First-principles data

Task: estimate the HSE result for HfRh2Pt (P4/mmm).
Answer: lowest optical phonon at the zone centre (negative if imaginary) 125.5 cm⁻¹

Task: estimate the PET-OMAD-S (machine-learned potential) result for CuSn2 (I4/mcm) (fixed AgSn2 cell).
Answer: lowest optical phonon at the zone centre (negative if imaginary) 48.29 cm⁻¹

Task: estimate the r²SCAN result for Al2S2Te (I4_1md).
Answer: lowest optical phonon at the zone centre (negative if imaginary) 59.24 cm⁻¹, mean lattice thermal conductivity at 300 K 5.424 W/(m K), lattice thermal conductivity across the c axis at 300 K 5.375 W/(m K), lattice thermal conductivity along the c axis at 300 K 5.521 W/(m K) and mean lattice thermal conductivity at 300 K with a single isotope of each element 5.519 W/(m K)

Q: What does LDA give for CaMg2As2 (P-3m1)?
A: The lowest optical phonon at the zone centre (negative if imaginary) is 113.2 cm⁻¹.

Q: What does rVV10 give for S (Cmme) (at 8 GPa)?
A: The lowest optical phonon at the zone centre (negative if imaginary) is 126.0 cm⁻¹.

Task: estimate the PET-OMAD-S (machine-learned potential) result for Mg2Pb2SSe3 (P3m1) (fixed Mg2Hg2SSe3 cell).
Answer: lowest optical phonon at the zone centre (negative if imaginary) -39.84 cm⁻¹

Task: estimate the r²SCAN result for YSc2InN4 (Pmmm).
Answer: lowest optical phonon at the zone centre (negative if imaginary) 125.7 cm⁻¹

Task: estimate the GGA-PBEsol result for KNaZn2As2 (P-3m1).
Answer: lowest optical phonon at the zone centre (negative if imaginary) 48.41 cm⁻¹, mean lattice thermal conductivity at 300 K 2.702 W/(m K), lattice thermal conductivity across the c axis at 300 K 3.677 W/(m K), lattice thermal conductivity along the c axis at 300 K 0.751 W/(m K) and mean lattice thermal conductivity at 300 K with a single isotope of each element 2.730 W/(m K)

Task: estimate the r²SCAN result for BaIrRhP2 (I-4m2).
Answer: lowest optical phonon at the zone centre (negative if imaginary) 76.23 cm⁻¹

Task: estimate the r²SCAN result for KHBr2 (R-3m).
Answer: lowest optical phonon at the zone centre (negative if imaginary) 54.87 cm⁻¹, mean electronic relative permittivity 2.285, long-wavelength refractive index (mean over directions) 1.512 and birefringence (extraordinary less ordinary index) 0.250

Q: What does GGA-PBEsol give for V2GeSi3 (Amm2)?
A: The lowest optical phonon at the zone centre (negative if imaginary) is 171.5 cm⁻¹, the electron-phonon coupling constant λ is 0.230 and the electrons' mean free path at 300 K is 10.97 nm.

Task: estimate the HSE result for ZrAuAl2 (P4/mmm).
Answer: lowest optical phonon at the zone centre (negative if imaginary) 87.20 cm⁻¹

Q: What does r²SCAN give for Cu2ZrAs2 (P-3m1)?
A: The lowest optical phonon at the zone centre (negative if imaginary) is 81.31 cm⁻¹.

Q: What does PBEsol+SOC give for K2H2Te (C2/c)?
A: The lowest optical phonon at the zone centre (negative if imaginary) is -87.19 cm⁻¹.

Task: estimate the GGA-PBEsol result for LiVIrAl (F-43m).
Answer: lowest optical phonon at the zone centre (negative if imaginary) 213.9 cm⁻¹

Q: What does r²SCAN give for NbCoMo4 (Cmm2) (+2.4% biaxial strain in the (001) plane)?
A: The lowest optical phonon at the zone centre (negative if imaginary) is -47.70 cm⁻¹.